Computed values

## Nb4Mn (I4/m)
r²SCAN+rVV10 results
cell volume: 164.1 Å³
number of atoms in the cell: 10

## trigonal Ge3Si2C (P3m1, trigonal)
r2SCAN meta-GGA results
conventional cell volume: 218.4 Å³
number of formula units Z: 2

## orthorhombic ReMoP (Pnma, orthorhombic)
r2SCAN meta-GGA results
conventional cell volume: 168.0 Å³
number of atoms in the cell: 12
volume per atom: 14.00 Å³

## tetragonal Al4CoNi (I422, tetragonal)
DFT (PBE) results
unit cell volume (Z = 2): 169.6 Å³
volume per atom: 14.14 Å³

## tetragonal ordered Sn0.5Ge0.25Si0.25O2 (P-4m2, tetragonal)
PET-OMat-S (machine-learned potential) results
cell volume V: 286.6 Å³
number of atoms in the cell: 12

## rhombohedral Li4Au2GePb (R3m, rhombohedral)
DFT (PBEsol) results
volume of the unit cell (hexagonal axes): 395.6 Å³
number of atoms in the cell: 24

## chalcopyrite silver aluminium selenide (I-42d, tetragonal)
r2SCAN meta-GGA results
unit cell volume: 393.1 Å³
number of formula units Z: 4
volume per atom: 24.57 Å³

## tetragonal titanium trialuminide (P4/mmm, tetragonal)
r2SCAN meta-GGA results
unit cell volume: 64.58 Å³
number of formula units Z: 1

## Fe5Mn2Ni5 (C2/m)
PET-OMat-S (machine-learned potential) results
unit-cell volume: 269.6 Å³
number of atoms in the cell: 24

## tetragonal ZnLiSr (P4/nmm, tetragonal)
DFT (PBEsol) results
cell volume: 158.7 Å³
number of atoms in the cell: 6

## La6CuSe5 (C2/m)
DFT (PBEsol) results
conventional cell volume (24 atoms): 652.9 Å³

## Hg2SSe (P63mc)
DFT (PBE) results
unit cell volume: 231.1 Å³
number of formula units Z: 2

## rhombohedral sodium niobium oxide (R3c, rhombohedral)
r²SCANh results
unit-cell volume (hexagonal axes, 30 atoms): 356.7 Å³

## rhombohedral Tl3SbS3 (R3m, rhombohedral)
r²SCAN+rVV10 results
cell volume V (hexagonal axes, 21 atoms): 580.4 Å³
volume per atom: 27.64 Å³

## orthorhombic In3S (Imm2, orthorhombic)
HSEsol results
remark: doubtful: it relaxed to a cell whose proportions differ from the given one's by over 8%
conventional cell volume (8 atoms): 203.7 Å³
volume per atom: 25.47 Å³

## hexagonal GaTi2 (P6_3/mmc, hexagonal)
DFT (PBEsol) results
conventional cell volume (Z = 2): 93.72 Å³

## monoclinic Al3InAs4 (Cm, monoclinic)
DFT (PBEsol) results
unit cell volume: 384.8 Å³
number of formula units Z: 2

## tetragonal IrLaAs (I4_1md, tetragonal)
r2SCAN meta-GGA results
unit cell volume (12 atoms): 266.0 Å³

## orthorhombic ZnBe2H6 (Ibam, orthorhombic)
HSE06 hybrid DFT results
conventional cell volume: 324.7 Å³
number of formula units Z: 4

## rhombohedral NiSbO3 (R-3, rhombohedral)
r²SCAN+U results
unit-cell volume (hexagonal axes): 325.5 Å³
number of atoms in the cell: 30

## monoclinic Ca6Se3O2 (C2/m, monoclinic)
DFT-LDA results
cell volume: 473.3 Å³
number of atoms in the cell: 22

## InAl3P3As (Amm2)
PET-OMat-S (machine-learned potential) results
unit cell volume: 364.5 Å³
number of formula units Z: 2

## tetragonal InNi2Y2 (P4/mbm, tetragonal)
r²SCAN+rVV10 results
conventional cell volume (10 atoms): 196.5 Å³

## trigonal tellurium (P3_121, trigonal)
SevenNet-l3i5 (machine-learned potential) results
volume of the unit cell: 106.2 Å³
number of atoms in the cell: 3